DFT results

1. vanadium indium nitride V2InN [No. 160]: SG4 density of states within about 0.2 eV of the Fermi level 0.746 states/eV per atom, mean Fermi velocity 2.939 10⁵ m/s
2. intermetallic MnSn [No. 198]: DFT (r2SCAN) density of states within about 0.2 eV of the Fermi level 0.710 states/eV per atom, spin polarisation near the Fermi level -42.87 %, largest spin moment on one atom 3.859 μB
3. V4CrMn3 [P4/mmm], (110) surface, 10.1 Å film: hybrid DFT (HSE06) density of states within about 0.2 eV of the Fermi level 0.521 states/eV per atom
4. Ta2MoCr [Fm-3m]: DFT (r2SCAN) density of states within about 0.2 eV of the Fermi level 0.872 states/eV per atom, mean Fermi velocity 5.424 10⁵ m/s
5. intermetallic Nb2Fe [No. 164], on the lattice of Nb2Ru: DFT (r2SCAN) density of states within about 0.2 eV of the Fermi level 0.940 states/eV per atom, spin polarisation near the Fermi level 8.57 %, largest spin moment on one atom 2.362 μB
6. intermetallic Nb3Cu2 [No. 139], on the lattice of V3Cu2: DFT (r2SCAN) density of states within about 0.2 eV of the Fermi level 0.577 states/eV per atom, Drude plasma energy (mean over directions) 6.177 eV, Drude plasma energy (in the basal plane) 6.522 eV, resistivity times mean free path, ρλ (mean over directions) 8.031 10⁻¹⁶ Ω m², resistivity times mean free path, ρλ (in the basal plane) 7.171 10⁻¹⁶ Ω m², resistivity times mean free path, ρλ (along c) 10.57 10⁻¹⁶ Ω m²
7. hexagonal Si2V, +1% biaxial strain in the (11-20) plane: SCAN density of states within about 0.2 eV of the Fermi level 0.552 states/eV per atom, energy relative to the unstrained cell 4.147 meV/atom, mean in-plane stress, positive in tension 4.813 GPa
8. niobium boride Nb3B4 [No. 71], +4.5% shear strain between [010] and [001]: optPBE-vdW density of states within about 0.2 eV of the Fermi level 0.316 states/eV per atom, energy relative to the unstrained cell 14.79 meV/atom, shear stress 9.899 GPa
9. intermetallic Pd2Mg3 [No. 164]: hybrid DFT (HSE06) density of states within about 0.2 eV of the Fermi level 0.321 states/eV per atom
10. intermetallic Mg2NiAg3 [No. 166]: DFT (LDA) density of states within about 0.2 eV of the Fermi level 0.448 states/eV per atom
11. intermetallic La2NiAg [No. 160]: DFT (PBEsol) density of states within about 0.2 eV of the Fermi level 0.787 states/eV per atom, mean Fermi velocity 3.092 10⁵ m/s, shear modulus (Hill average) 10.29 GPa, Young's modulus (Hill average) 28.99 GPa, elastic constant C11 59.10 GPa, elastic constant C12 50.23 GPa
12. silver palladium germanide Ag4Pd4Ge [No. 139], on the lattice of Cu4Ag4Ge: optB88-vdW (remark: doubtful) density of states within about 0.2 eV of the Fermi level 0.387 states/eV per atom
13. intermetallic YNiIn2 (001) surface [No. 63], 7.3 Å film: DFT (LDA) density of states within about 0.2 eV of the Fermi level 0.912 states/eV per atom
14. intermetallic Mg2Rh [No. 15]: WC density of states within about 0.2 eV of the Fermi level 0.446 states/eV per atom
15. potassium phosphide KP6 [No. 221]: r2SCAN+D3(BJ) (remark: doubtful) density of states within about 0.2 eV of the Fermi level 0.289 states/eV per atom
16. Mo2Ge3 [C2/m], on the lattice of Ta2Ge3: N12 density of states within about 0.2 eV of the Fermi level 0.728 states/eV per atom
17. intermetallic Pt5Ni4, slab cut parallel to the (001) plane, about 8 Å thick ({210} on the underlying cubic axes), with Cu for the outermost Ni: hybrid DFT (HSE06) density of states within about 0.2 eV of the Fermi level 0.517 states/eV per atom, spin polarisation near the Fermi level -26.58 %, largest spin moment on one atom 1.255 μB
18. intermetallic Zn2InSn2 [No. 139]: HSEsol+SOC density of states within about 0.2 eV of the Fermi level 0.331 states/eV per atom
19. Fe2PtAl3 [P4/mmm]: PBEsol+SOC density of states within about 0.2 eV of the Fermi level 0.745 states/eV per atom, largest spin moment on one atom 0.249 μB, largest orbital moment on one atom, in size 0.017 μB
20. Ag2HgSe3SiTe [No. 8], +1.5% biaxial strain in the (001) plane: optB86b-vdW density of states within about 0.2 eV of the Fermi level 0.076 states/eV per atom
21. intermetallic TiPdAuIn [No. 216]: hybrid DFT (HSE06) density of states within about 0.2 eV of the Fermi level 0.419 states/eV per atom, mean Fermi velocity 5.734 10⁵ m/s
22. intermetallic Ir2CuAl4 [No. 166], +0.5% biaxial strain in the (0001) plane: optB88-vdW density of states within about 0.2 eV of the Fermi level 0.254 states/eV per atom
23. CGe2Si [No. 115], +0.75% uniaxial strain along [110]: DFT (LDA) density of states within about 0.2 eV of the Fermi level 0.064 states/eV per atom, energy relative to the unstrained cell 0.339 meV/atom, uniaxial stress, positive in tension 1.130 GPa
24. MoFeRhNi [I-4m2], (100) surface, 7.3 Å film: DFT (r2SCAN) (remark: doubtful) density of states within about 0.2 eV of the Fermi level 0.836 states/eV per atom, spin polarisation near the Fermi level -23.12 %, largest spin moment on one atom 3.102 μB
25. nickel silicide NiSi [No. 59], (010) surface plane, 9.8 Å film: r2SCAN+rVV10 density of states within about 0.2 eV of the Fermi level 0.340 states/eV per atom
26. intermetallic Mg3Y4Sn [No. 166], -1.6% uniaxial strain along [11-20]: DFT (r2SCAN) density of states within about 0.2 eV of the Fermi level 0.681 states/eV per atom, energy relative to the unstrained cell 1.403 meV/atom, uniaxial stress, positive in tension -1.122 GPa
27. intermetallic ScZrW4 [No. 216]: mBEEF density of states within about 0.2 eV of the Fermi level 0.652 states/eV per atom
28. barium strontium calcium antimonide Ba2SrCaSb2 [No. 115]: DFT (r2SCAN) (remark: doubtful: the average over energy may be far from the value at the Fermi level itself, and can even change the other way) density of states within about 0.2 eV of the Fermi level 1.568 states/eV per atom
29. tin platinum telluride Sn2PtTe6 [No. 164], -3.6% biaxial strain in the (10-10) plane: r2SCAN+rVV10 density of states within about 0.2 eV of the Fermi level 0.373 states/eV per atom, mean in-plane stress, positive in tension -2.324 GPa
30. intermetallic Sr2Zn3Ga4Sn [No. 115]: mBEEF density of states within about 0.2 eV of the Fermi level 0.331 states/eV per atom
31. Pt2S4Se2W [No. 156]: r2SCAN+rVV10 density of states within about 0.2 eV of the Fermi level 0.120 states/eV per atom
32. intermetallic Co2NiAl [No. 225], -0.8% uniaxial strain along [111]: SCAN density of states within about 0.2 eV of the Fermi level 0.314 states/eV per atom, mean Fermi velocity 5.193 10⁵ m/s, spin polarisation near the Fermi level 24.60 %, largest spin moment on one atom 1.240 μB